Computed values

## silver zinc gallium sulfide AgZn3GaS5 (space group P1, no. 1)
Boltzmann equation in r2SCAN+rVV10 results
share of the lattice thermal conductivity that is tunnelling between modes at 300 K by the Boltzmann equation in r2SCAN: 3.64 %
ratio of the best direction's lattice thermal conductivity to the worst's at 300 K by the Boltzmann equation in r2SCAN: 1.40
lattice thermal conductivity in its worst direction at 300 K by the Boltzmann equation in r2SCAN: 3.95 W/(m K)
mean width of the phonons, as a share of their frequency, at 300 K by the Boltzmann equation in r2SCAN: 1.70 %
mean lattice thermal conductivity at 300 K by the Boltzmann equation in r2SCAN: 4.58 W/(m K)

## calcium cobalt nitride Ca3CoN3 (space group P63/m, no. 176)
Boltzmann equation in r2SCAN results
share of the lattice thermal conductivity that is tunnelling between modes at 300 K by the Boltzmann equation in r2SCAN: 2.68 %
mean width of the phonons, as a share of their frequency, at 300 K by the Boltzmann equation in r2SCAN: 1.21 %